Calculated properties

compound & space group & functional & result \\
\hline
Au8SF6 & R-3 & HSE06 & volume of the conventional unit cell (hexagonal axes) 775.3 Å³; number of formula units Z 3; volume per atom 17.23 Å³ \\
Al2B6N5P3 & P3m1 & GGA-PBEsol & volume of the conventional unit cell (Z = 1) 147.9 Å³ \\
CsBe4P3 & P4/mmm & GGA-PBEsol & volume of the conventional unit cell (8 atoms) 132.4 Å³; volume per atom 16.55 Å³ \\
ordered Cd0.5Zn0.5O & P3m1 & GGA-PBE & volume of the conventional unit cell (4 atoms) 58.40 Å³ \\
ZrTiSe2S2 & P2/m & rev-vdW-DF2 & volume of the conventional unit cell 263.6 Å³; number of formula units Z 2 \\
Ba3Au & R-3m & PET-OMAD-S (machine-learned potential) & volume of the conventional unit cell (hexagonal axes, 12 atoms) 603.0 Å³ \\
Ni5TlP & P4/mmm & HSE12s+SOC & volume of the conventional unit cell 85.68 Å³; number of formula units Z 1 \\
CuHg2InTe4 & I-42m & r²SCAN & volume of the conventional unit cell (16 atoms) 525.4 Å³; volume per atom 32.84 Å³ \\
Ba2Nb2O7 & C2/m & PET-OMAD-S (machine-learned potential) & volume of the conventional unit cell 442.4 Å³; number of formula units Z 2 \\
Pd4In & P-6m2 & GGA-PBE & volume of the conventional unit cell 168.3 Å³; number of formula units Z 2 \\
Li2GeO3 & Cmc21 & MACE-MPA-0 (machine-learned potential) & volume of the conventional unit cell (Z = 4) 267.1 Å³ \\
La2Zn3Ag5 & C2 & MACE-MPA-0 (machine-learned potential) & volume of the conventional unit cell 442.4 Å³; number of formula units Z 2 \\
Ba6HfO8 & Fm-3m & PET-MAD-S 1.6 (machine-learned potential) & volume of the conventional unit cell (60 atoms) 1241 Å³ \\
Sn3S2Se4 & P3m1 & rVV10 & volume of the conventional unit cell 232.7 Å³; number of formula units Z 1; volume per atom 25.85 Å³ \\
FeB-type LaSi & - & r2SCAN+D3 & volume of the conventional unit cell (8 atoms) 203.7 Å³ \\
LiMgCuAl & F-43m & r²SCAN & volume of the conventional unit cell 233.9 Å³; number of atoms in the cell 16; volume per atom 14.62 Å³ \\